{"compound": "Ag8Au2Sn", "space_group": "C2/m", "method": "r2SCAN", "DOS at the Fermi level [per eV per atom]": 0.27}
{"compound": "ScNi5B2", "space_group": "Immm", "method": "r2SCAN", "DOS at the Fermi level [per eV per atom]": 0.57}
{"compound": "rhombohedral YPd4Al3", "space_group": "R-3m", "method": "r2SCAN", "DOS at the Fermi level [per eV per atom]": 0.32}
{"compound": "tetragonal YHf2Ru3", "space_group": "P4/mmm", "method": "r2SCAN", "DOS at the Fermi level [per eV per atom]": 0.29}
{"compound": "tetragonal Mn3Pt", "space_group": "I4/mmm", "method": "r2SCAN", "DOS at the Fermi level [per eV per atom]": 0.39}
{"compound": "orthorhombic W2RuIr", "space_group": "Pmma", "method": "r2SCAN", "DOS at the Fermi level [per eV per atom]": 0.73}
{"compound": "Y2Nb4Zn3C3", "space_group": "C2/c", "method": "r2SCAN", "DOS at the Fermi level [per eV per atom]": 0.43}
{"compound": "orthorhombic Pt2CuSn", "space_group": "Pmmn", "method": "r2SCAN", "DOS at the Fermi level [per eV per atom]": 0.29}